DFT results

| formula | space group | theory | cell volume V [Å³] | number of atoms in the cell |
|---|---|---|---|---|
| orthorhombic HfCu | Pmma | DFT (PBEsol) | 65.11 | 4 |